{"compound": "In2PtAg", "space_group": "P4/mmm", "method": "DFT (PBEsol)", "softest optical mode frequency at q = 0 (negative if unstable) [1/cm]": 64.80}
{"compound": "wurtzite zinc(II) oxide", "system": "(11-20) biaxial strain, ε = -0.8%", "method": "DFT (PBEsol)", "softest optical mode frequency at q = 0 (negative if unstable) [1/cm]": 85.70}
{"compound": "ordered Sc0.5In0.25Al0.25N", "space_group": "#6", "system": "+2% [010] uniaxial strain, lateral dimensions fixed", "method": "DFT (r2SCAN)", "softest optical mode frequency at q = 0 (negative if unstable) [1/cm]": 122.6, "average high-frequency dielectric constant": 5.932, "direction-averaged n(0)": 2.436}
{"compound": "ZrPt2Ni", "space_group": "#123", "method": "DFT (LDA)", "softest optical mode frequency at q = 0 (negative if unstable) [1/cm]": 105.7}
{"compound": "ordered In0.75Ga0.25As", "space_group": "#38", "method": "DFT (PBEsol)", "softest optical mode frequency at q = 0 (negative if unstable) [1/cm]": 39.94, "average lattice thermal conductivity at room temperature [W/m-K]": 14.32, "mean κ_lat of the monoisotopic crystal at room temperature [W/m-K]": 14.36, "lab value": "In0.75Ga0.25As (alloy, F-43m): thermal conductivity = 0.08 W/(cm K) (polycrystal, 300 K)"}
{"compound": "MgBe2Zn2Te5", "space_group": "#160", "method": "DFT (PBEsol)", "softest optical mode frequency at q = 0 (negative if unstable) [1/cm]": 26.44, "average high-frequency dielectric constant": 7.680, "average lattice thermal conductivity at room temperature [W/m-K]": 9.874, "phonon thermal conductivity κ_ph in the plane normal to c at room temperature [W/m-K]": 12.05, "mean κ_lat of the monoisotopic crystal at room temperature [W/m-K]": 10.50, "direction-averaged n(0)": 2.771}
{"compound": "zirconium triselenide", "space_group": "#11", "system": "(001) biaxial strain, ε = +3%", "method": "r²SCAN+D3(BJ)", "softest optical mode frequency at q = 0 (negative if unstable) [1/cm]": 49.97}
{"compound": "Sn2HfS2Se4", "space_group": "#156", "method": "rVV10", "softest optical mode frequency at q = 0 (negative if unstable) [1/cm]": 17.24}